Calculated properties

Compound  Space group  Case  Functional  Remark  Result
C3H4AgN3  Pna21  holes  r2SCAN + spin-orbit coupling  -  Seebeck coefficient S at T = 600 K and doping concentration 1e+18 cm⁻³ 765 μV K⁻¹; Seebeck coefficient S at T = 600 K and doping concentration 1e+19 cm⁻³ 567 μV K⁻¹; Seebeck coefficient S at T = 600 K and doping concentration 1e+20 cm⁻³ 368 μV K⁻¹; Seebeck coefficient S at T = 600 K and doping concentration 1e+21 cm⁻³ 167 μV K⁻¹
monoclinic Al$_2$Se$_3$  Cc  electrons  r2SCAN + spin-orbit coupling  -  Seebeck coefficient S at T = 600 K and doping concentration 1e+18 cm⁻³ -487 μV K⁻¹; Seebeck coefficient S at T = 600 K and doping concentration 1e+19 cm⁻³ -306 μV K⁻¹; Seebeck coefficient S at T = 600 K and doping concentration 1e+20 cm⁻³ -195 μV K⁻¹; Seebeck coefficient S at T = 600 K and doping concentration 1e+21 cm⁻³ -86 μV K⁻¹
huntite-type HoAl$_3$B$_4$O$_{12}$  -  electrons  DFT-HSE06  -  Seebeck coefficient S at T = 600 K and doping concentration 1e+18 cm⁻³ -745 μV K⁻¹; Seebeck coefficient S at T = 600 K and doping concentration 1e+19 cm⁻³ -547 μV K⁻¹; Seebeck coefficient S at T = 600 K and doping concentration 1e+20 cm⁻³ -349 μV K⁻¹; Seebeck coefficient S at T = 600 K and doping concentration 1e+21 cm⁻³ -154 μV K⁻¹
tetragonal ordered Sr$_{0.8}$Ca$_{0.2}$Te  I4/mmm  holes  r2SCAN + spin-orbit coupling  -  Seebeck coefficient S at T = 600 K and doping concentration 1e+18 cm⁻³ 551 μV K⁻¹; Seebeck coefficient S at T = 600 K and doping concentration 1e+19 cm⁻³ 354 μV K⁻¹; Seebeck coefficient S at T = 600 K and doping concentration 1e+20 cm⁻³ 168 μV K⁻¹; Seebeck coefficient S at T = 600 K and doping concentration 1e+21 cm⁻³ 54 μV K⁻¹
orthorhombic Nb$_2$Ba$_5$O$_{10}$  Cmc2$_1$  holes  r2SCAN + spin-orbit coupling  The holes are so heavy that they may hop rather than move in bands, which the calculation assumes  Seebeck coefficient S at T = 600 K and doping concentration 1e+18 cm⁻³ 829 μV K⁻¹; Seebeck coefficient S at T = 600 K and doping concentration 1e+19 cm⁻³ 631 μV K⁻¹; Seebeck coefficient S at T = 600 K and doping concentration 1e+20 cm⁻³ 433 μV K⁻¹; Seebeck coefficient S at T = 600 K and doping concentration 1e+21 cm⁻³ 237 μV K⁻¹
Ba2YGaTe5  Cmc21  holes  HSE06 + spin-orbit coupling  -  Seebeck coefficient S at T = 600 K and doping concentration 1e+18 cm⁻³ 538 μV K⁻¹; Seebeck coefficient S at T = 600 K and doping concentration 1e+19 cm⁻³ 344 μV K⁻¹; Seebeck coefficient S at T = 600 K and doping concentration 1e+20 cm⁻³ 171 μV K⁻¹; Seebeck coefficient S at T = 600 K and doping concentration 1e+21 cm⁻³ 43 μV K⁻¹
cubic BiAgBa$_2$  Fm$\bar{3}$m  holes  r2SCAN + spin-orbit coupling  The undoped crystal's own electrons and holes change the coefficient by 10 μV/K or more up to 10¹⁸ per cm³ at 300 K, up to 10¹⁹ at 600 K and up to 10²⁰ at 900 K, and the second set's often at heavier doping and lower temperature too. Those values, of which some even have their sign reversed, hang on the gap, and on giving electrons and holes the same relaxation time. r2SCAN usually makes a gap too narrow. HSE06 gives these bands a gap of 0.23 eV  Seebeck coefficient S at T = 600 K and doping concentration 1e+18 cm⁻³ -13 μV K⁻¹; Seebeck coefficient S at T = 600 K and doping concentration 1e+19 cm⁻³ 147 μV K⁻¹; Seebeck coefficient S at T = 600 K and doping concentration 1e+20 cm⁻³ 200 μV K⁻¹; Seebeck coefficient S at T = 600 K and doping concentration 1e+21 cm⁻³ 85 μV K⁻¹
tetragonal Ag$_2$TeF$_6$  P4$_2$/mnm  electrons  r2SCAN + spin-orbit coupling  -  Seebeck coefficient S at T = 600 K and doping concentration 1e+18 cm⁻³ -755 μV K⁻¹; Seebeck coefficient S at T = 600 K and doping concentration 1e+19 cm⁻³ -557 μV K⁻¹; Seebeck coefficient S at T = 600 K and doping concentration 1e+20 cm⁻³ -358 μV K⁻¹; Seebeck coefficient S at T = 600 K and doping concentration 1e+21 cm⁻³ -162 μV K⁻¹
monoclinic MgAg$_2$P$_2$S$_6$  C2/c  holes  r2SCAN + spin-orbit coupling  -  Seebeck coefficient S at T = 600 K and doping concentration 1e+18 cm⁻³ 735 μV K⁻¹; Seebeck coefficient S at T = 600 K and doping concentration 1e+19 cm⁻³ 537 μV K⁻¹; Seebeck coefficient S at T = 600 K and doping concentration 1e+20 cm⁻³ 342 μV K⁻¹; Seebeck coefficient S at T = 600 K and doping concentration 1e+21 cm⁻³ 162 μV K⁻¹
CdI2-type ZrTe$_2$  -  electrons  HSE06 + spin-orbit coupling  -  Seebeck coefficient S at T = 600 K and doping concentration 1e+18 cm⁻³ -29 μV K⁻¹; Seebeck coefficient S at T = 600 K and doping concentration 1e+19 cm⁻³ -29 μV K⁻¹; Seebeck coefficient S at T = 600 K and doping concentration 1e+20 cm⁻³ -33 μV K⁻¹; Seebeck coefficient S at T = 600 K and doping concentration 1e+21 cm⁻³ -46 μV K⁻¹
rhombohedral ScAlB$_2$O$_6$  R$\bar{3}$  holes  r2SCAN + spin-orbit coupling  -  Seebeck coefficient S at T = 600 K and doping concentration 1e+18 cm⁻³ 823 μV K⁻¹; Seebeck coefficient S at T = 600 K and doping concentration 1e+19 cm⁻³ 624 μV K⁻¹; Seebeck coefficient S at T = 600 K and doping concentration 1e+20 cm⁻³ 428 μV K⁻¹; Seebeck coefficient S at T = 600 K and doping concentration 1e+21 cm⁻³ 245 μV K⁻¹
KSrNb2O6F  Immm  electrons  r2SCAN + spin-orbit coupling  -  Seebeck coefficient S at T = 600 K and doping concentration 1e+18 cm⁻³ -599 μV K⁻¹; Seebeck coefficient S at T = 600 K and doping concentration 1e+19 cm⁻³ -400 μV K⁻¹; Seebeck coefficient S at T = 600 K and doping concentration 1e+20 cm⁻³ -204 μV K⁻¹; Seebeck coefficient S at T = 600 K and doping concentration 1e+21 cm⁻³ -42 μV K⁻¹
high-pressure orthorhombic FeP$_4$  -  holes  HSE06 + spin-orbit coupling  -  Seebeck coefficient S at T = 600 K and doping concentration 1e+18 cm⁻³ 662 μV K⁻¹; Seebeck coefficient S at T = 600 K and doping concentration 1e+19 cm⁻³ 465 μV K⁻¹; Seebeck coefficient S at T = 600 K and doping concentration 1e+20 cm⁻³ 276 μV K⁻¹; Seebeck coefficient S at T = 600 K and doping concentration 1e+21 cm⁻³ 120 μV K⁻¹
monoclinic Ag$_2$SiS$_3$  Cc  electrons  HSE06 + spin-orbit coupling  -  Seebeck coefficient S at T = 600 K and doping concentration 1e+18 cm⁻³ -401 μV K⁻¹; Seebeck coefficient S at T = 600 K and doping concentration 1e+19 cm⁻³ -211 μV K⁻¹; Seebeck coefficient S at T = 600 K and doping concentration 1e+20 cm⁻³ -70 μV K⁻¹
monoclinic In$_2$BaAs$_2$  P2/m  electrons  r2SCAN + spin-orbit coupling  The undoped crystal's own electrons and holes change the coefficient by 10 μV/K or more up to 10¹⁸ per cm³ at 900 K, and the second set's often at heavier doping and lower temperature too. Those values hang on the gap, and on giving electrons and holes the same relaxation time. r2SCAN usually makes a gap too narrow. HSE06 gives these bands a gap of 0.67 eV  Seebeck coefficient S at T = 600 K and doping concentration 1e+18 cm⁻³ -340 μV K⁻¹; Seebeck coefficient S at T = 600 K and doping concentration 1e+19 cm⁻³ -170 μV K⁻¹; Seebeck coefficient S at T = 600 K and doping concentration 1e+20 cm⁻³ -85 μV K⁻¹
monoclinic CdAg$_2$SiSe$_2$S$_2$  C2  holes  r2SCAN + spin-orbit coupling  The undoped crystal's own electrons and holes change the coefficient by 10 μV/K or more up to 10¹⁸ per cm³ at 900 K, and the second set's often at heavier doping and lower temperature too. Those values hang on the gap, and on giving electrons and holes the same relaxation time. r2SCAN usually makes a gap too narrow. HSE06 gives these bands a gap of 1.70 eV  Seebeck coefficient S at T = 600 K and doping concentration 1e+18 cm⁻³ 666 μV K⁻¹; Seebeck coefficient S at T = 600 K and doping concentration 1e+19 cm⁻³ 468 μV K⁻¹; Seebeck coefficient S at T = 600 K and doping concentration 1e+20 cm⁻³ 274 μV K⁻¹; Seebeck coefficient S at T = 600 K and doping concentration 1e+21 cm⁻³ 116 μV K⁻¹
Ag₂BeSiSe₄  I4̄  conduction electrons  r2SCAN + spin-orbit coupling  -  Seebeck coefficient S at T = 600 K and doping concentration 1e+18 cm⁻³ -363 μV K⁻¹; Seebeck coefficient S at T = 600 K and doping concentration 1e+19 cm⁻³ -179 μV K⁻¹; Seebeck coefficient S at T = 600 K and doping concentration 1e+20 cm⁻³ -64 μV K⁻¹
orthorhombic ScCuBaS$_3$  Cmcm  electrons  HSE06 + spin-orbit coupling  -  Seebeck coefficient S at T = 600 K and doping concentration 1e+18 cm⁻³ -535 μV K⁻¹; Seebeck coefficient S at T = 600 K and doping concentration 1e+19 cm⁻³ -339 μV K⁻¹; Seebeck coefficient S at T = 600 K and doping concentration 1e+20 cm⁻³ -157 μV K⁻¹; Seebeck coefficient S at T = 600 K and doping concentration 1e+21 cm⁻³ -45 μV K⁻¹
InGaTe3  Cc  holes  r2SCAN + spin-orbit coupling  The undoped crystal's own electrons and holes change the coefficient by 10 μV/K or more up to 10¹⁸ per cm³ at 900 K, and the second set's often at heavier doping and lower temperature too. Those values hang on the gap, and on giving electrons and holes the same relaxation time. r2SCAN usually makes a gap too narrow. HSE06 gives these bands a gap of 1.18 eV  Seebeck coefficient S at T = 600 K and doping concentration 1e+18 cm⁻³ 506 μV K⁻¹; Seebeck coefficient S at T = 600 K and doping concentration 1e+19 cm⁻³ 314 μV K⁻¹; Seebeck coefficient S at T = 600 K and doping concentration 1e+20 cm⁻³ 156 μV K⁻¹; Seebeck coefficient S at T = 600 K and doping concentration 1e+21 cm⁻³ 64 μV K⁻¹
orthorhombic ordered Cd$_{0.5}$Zn$_{0.5}$O  Pna2$_1$  holes  HSE06 + spin-orbit coupling  -  Seebeck coefficient S at T = 600 K and doping concentration 1e+18 cm⁻³ 730 μV K⁻¹; Seebeck coefficient S at T = 600 K and doping concentration 1e+19 cm⁻³ 532 μV K⁻¹; Seebeck coefficient S at T = 600 K and doping concentration 1e+20 cm⁻³ 336 μV K⁻¹; Seebeck coefficient S at T = 600 K and doping concentration 1e+21 cm⁻³ 161 μV K⁻¹
MgCd4Te5  I-4m2  holes  r2SCAN + spin-orbit coupling  -  Seebeck coefficient S at T = 600 K and doping concentration 1e+18 cm⁻³ 573 μV K⁻¹; Seebeck coefficient S at T = 600 K and doping concentration 1e+19 cm⁻³ 376 μV K⁻¹; Seebeck coefficient S at T = 600 K and doping concentration 1e+20 cm⁻³ 188 μV K⁻¹; Seebeck coefficient S at T = 600 K and doping concentration 1e+21 cm⁻³ 62 μV K⁻¹
monoclinic SnCdAsP  Cc  electrons  r2SCAN + spin-orbit coupling  The undoped crystal's own electrons and holes change the coefficient by 10 μV/K or more up to 10¹⁸ per cm³ at 900 K, and the second set's often at heavier doping and lower temperature too. Those values hang on the gap, and on giving electrons and holes the same relaxation time. r2SCAN usually makes a gap too narrow. HSE06 gives these bands a gap of 0.74 eV  Seebeck coefficient S at T = 600 K and doping concentration 1e+18 cm⁻³ -206 μV K⁻¹; Seebeck coefficient S at T = 600 K and doping concentration 1e+19 cm⁻³ -82 μV K⁻¹
orthorhombic RuSbP  Pmn2$_1$  holes  r2SCAN + spin-orbit coupling  The undoped crystal's own electrons and holes change the coefficient by 10 μV/K or more up to 10¹⁸ per cm³ at 300 K, up to 10²⁰ at 600 K and up to 10²⁰ at 900 K, and the second set's often at heavier doping and lower temperature too. Those values hang on the gap, and on giving electrons and holes the same relaxation time. r2SCAN usually makes a gap too narrow. HSE06 gives these bands a gap of 0.61 eV  Seebeck coefficient S at T = 600 K and doping concentration 1e+18 cm⁻³ 6 μV K⁻¹; Seebeck coefficient S at T = 600 K and doping concentration 1e+19 cm⁻³ 122 μV K⁻¹; Seebeck coefficient S at T = 600 K and doping concentration 1e+20 cm⁻³ 241 μV K⁻¹; Seebeck coefficient S at T = 600 K and doping concentration 1e+21 cm⁻³ 124 μV K⁻¹
V2Mo2O11  R-3m  electrons  r2SCAN + spin-orbit coupling  The undoped crystal's own electrons and holes change the coefficient by 10 μV/K or more up to 10¹⁹ per cm³ at 900 K, and the second set's often at heavier doping and lower temperature too. Those values hang on the gap, and on giving electrons and holes the same relaxation time. r2SCAN usually makes a gap too narrow. HSE06 gives these bands a gap of 1.74 eV  Seebeck coefficient S at T = 600 K and doping concentration 1e+18 cm⁻³ -670 μV K⁻¹; Seebeck coefficient S at T = 600 K and doping concentration 1e+19 cm⁻³ -474 μV K⁻¹; Seebeck coefficient S at T = 600 K and doping concentration 1e+20 cm⁻³ -287 μV K⁻¹; Seebeck coefficient S at T = 600 K and doping concentration 1e+21 cm⁻³ -148 μV K⁻¹
orthorhombic Sr$_3$GeO  Imma  holes  HSE06 + spin-orbit coupling  -  Seebeck coefficient S at T = 600 K and doping concentration 1e+18 cm⁻³ 463 μV K⁻¹; Seebeck coefficient S at T = 600 K and doping concentration 1e+19 cm⁻³ 281 μV K⁻¹; Seebeck coefficient S at T = 600 K and doping concentration 1e+20 cm⁻³ 137 μV K⁻¹; Seebeck coefficient S at T = 600 K and doping concentration 1e+21 cm⁻³ 51 μV K⁻¹
K2NiF4-type Ca$_2$GeO$_4$  I4/mmm  electrons  HSE06 + spin-orbit coupling  -  Seebeck coefficient S at T = 600 K and doping concentration 1e+18 cm⁻³ -475 μV K⁻¹; Seebeck coefficient S at T = 600 K and doping concentration 1e+19 cm⁻³ -281 μV K⁻¹; Seebeck coefficient S at T = 600 K and doping concentration 1e+20 cm⁻³ -113 μV K⁻¹
orthorhombic Hg$_2$MgS$_3$  Cmc2$_1$  electrons  HSE06 + spin-orbit coupling  -  Seebeck coefficient S at T = 600 K and doping concentration 1e+18 cm⁻³ -362 μV K⁻¹; Seebeck coefficient S at T = 600 K and doping concentration 1e+19 cm⁻³ -178 μV K⁻¹; Seebeck coefficient S at T = 600 K and doping concentration 1e+20 cm⁻³ -56 μV K⁻¹
LaTaO4  I41/a  holes  r2SCAN + spin-orbit coupling  -  Seebeck coefficient S at T = 600 K and doping concentration 1e+18 cm⁻³ 832 μV K⁻¹; Seebeck coefficient S at T = 600 K and doping concentration 1e+19 cm⁻³ 634 μV K⁻¹; Seebeck coefficient S at T = 600 K and doping concentration 1e+20 cm⁻³ 435 μV K⁻¹; Seebeck coefficient S at T = 600 K and doping concentration 1e+21 cm⁻³ 237 μV K⁻¹
tetragonal WO$_3$  P4/nmm  holes  r2SCAN + spin-orbit coupling  The undoped crystal's own electrons and holes change the coefficient by 10 μV/K or more up to 10¹⁸ per cm³ at 600 K and up to 10¹⁹ at 900 K, and the second set's often at heavier doping and lower temperature too. Those values, of which some even have their sign reversed, hang on the gap, and on giving electrons and holes the same relaxation time. r2SCAN usually makes a gap too narrow. HSE06 gives these bands a gap of 1.70 eV  Seebeck coefficient S at T = 600 K and doping concentration 1e+18 cm⁻³ 708 μV K⁻¹; Seebeck coefficient S at T = 600 K and doping concentration 1e+19 cm⁻³ 522 μV K⁻¹; Seebeck coefficient S at T = 600 K and doping concentration 1e+20 cm⁻³ 324 μV K⁻¹; Seebeck coefficient S at T = 600 K and doping concentration 1e+21 cm⁻³ 130 μV K⁻¹
alpha-PbO2-type GeO2  Pbcn  electrons  HSE06 + spin-orbit coupling  -  Seebeck coefficient S at T = 600 K and doping concentration 1e+18 cm⁻³ -408 μV K⁻¹; Seebeck coefficient S at T = 600 K and doping concentration 1e+19 cm⁻³ -217 μV K⁻¹; Seebeck coefficient S at T = 600 K and doping concentration 1e+20 cm⁻³ -71 μV K⁻¹
SrNb2O3(PO4)2  R-3m  electrons  r2SCAN + spin-orbit coupling  -  Seebeck coefficient S at T = 600 K and doping concentration 1e+18 cm⁻³ -689 μV K⁻¹; Seebeck coefficient S at T = 600 K and doping concentration 1e+19 cm⁻³ -492 μV K⁻¹; Seebeck coefficient S at T = 600 K and doping concentration 1e+20 cm⁻³ -309 μV K⁻¹; Seebeck coefficient S at T = 600 K and doping concentration 1e+21 cm⁻³ -183 μV K⁻¹
monoclinic CaSi$_7$N$_{10}$  Pc  electrons  r2SCAN + spin-orbit coupling  -  Seebeck coefficient S at T = 600 K and doping concentration 1e+18 cm⁻³ -510 μV K⁻¹; Seebeck coefficient S at T = 600 K and doping concentration 1e+19 cm⁻³ -314 μV K⁻¹; Seebeck coefficient S at T = 600 K and doping concentration 1e+20 cm⁻³ -137 μV K⁻¹; Seebeck coefficient S at T = 600 K and doping concentration 1e+21 cm⁻³ -26 μV K⁻¹